We ran r²SCAN on CaAu2ZnAl (#119) and found that its calcium electric field gradient (Vzz) is 2.18 ×10²¹ V/m², its asymmetry parameter of the electric field gradient at Ca is 0.00, its abs(CQ) for Ca is 2.15 MHz, its highest Ca NQR frequency is 0.460 MHz, its zinc electric field gradient (Vzz) is 0.08 ×10²¹ V/m² and its asymmetry parameter of the electric field gradient at Zn is 0.00.
When NaPr2(SO4)2F3 (#15) is calculated with r²SCAN, the root-mean-square displacement of Na along one axis at 0 K is 0.072 angstrom, the root-mean-square displacement of Pr along one axis at 0 K is 0.032 angstrom, the root-mean-square displacement of S along one axis at 0 K is 0.040 angstrom, the root-mean-square displacement of O along one axis at 0 K is 0.062 angstrom and the root-mean-square displacement of F along one axis at 0 K is 0.062 angstrom.